chromium titanium aluminium carbide [P63/mmc, hexagonal] by HSE06 (remark: doubtful) => conventional cell volume (12 atoms) 138.1 Å³
ordered Ge0.25Si0.75 [P3m1, trigonal] by SevenNet-0 (machine-learned potential) => unit cell volume 85.12 Å³, number of atoms in the cell 4
Hg2Zn3SSe4 [R3m, rhombohedral] by MACE-MPA-0 (machine-learned potential) => cell volume (hexagonal axes, 30 atoms) 771.7 Å³
Zr3S2Se4 [R3, rhombohedral] by rVV10 => unit-cell volume (hexagonal axes) 678.0 Å³, number of atoms in the cell 27
Sn3Ge2SiN8 [R3m, rhombohedral] by PET-OMat-S (machine-learned potential) => unit cell volume (hexagonal axes) 485.6 Å³, number of atoms in the cell 42
In2Al5Sb7 [R3m, rhombohedral] by MACE-MPA-0 (machine-learned potential) => cell volume V (hexagonal axes) 1326 Å³, number of atoms in the cell 42, volume per atom 31.56 Å³
CSi2 [P2/m, monoclinic] by PBEsol => unit cell volume 153.2 Å³, number of formula units Z 4
Ti2Pd2Au2InAl [P-4m2, tetragonal] by r2SCAN => unit cell volume 131.5 Å³, number of formula units Z 1
CrZr6I12 [R-3, rhombohedral] by r²SCAN+rVV10 => volume of the unit cell (hexagonal axes, 57 atoms) 1937 Å³
sodium lanthanum titanate [Cmmm, orthorhombic] by r2SCAN => unit cell volume (40 atoms) 463.2 Å³, volume per atom 11.58 Å³
B2 HfRu [Pm-3m, cubic] by r2SCAN => unit cell volume 33.85 Å³, number of formula units Z 1, volume per atom 16.93 Å³
Mg3ZnSe4 [Cm] by PET-OMAD-S (machine-learned potential) => unit cell volume 403.0 Å³, number of formula units Z 2
germanium disulphide [P42/nmc, tetragonal] by PBE+D3(BJ) => cell volume 131.2 Å³, number of atoms in the cell 6
CsCl-type caesium bromide [Pm-3m, cubic] by LDA => cell volume V 71.31 Å³, number of formula units Z 1
Ru2FeAl [Fm-3m, cubic] by MACE-MPA-0 (machine-learned potential) (remark: not the ground state) => volume of the conventional unit cell 215.1 Å³, number of atoms in the cell 16
ordered AlP0.25As0.75 [Pmm2, orthorhombic] by GFN1-xTB (tight binding) => cell volume V (8 atoms) 172.3 Å³